Computed values

Q: What does r2SCAN meta-GGA give for a CuZrGe(210) slab (Pnma, No. 62)?
A: The adsorption energy of Cl by r2SCAN is -1.97 eV, the adsorption energy of OH by r2SCAN is -1.48 eV and the adsorption energy of Cl less that of OH by r2SCAN is -0.49 eV.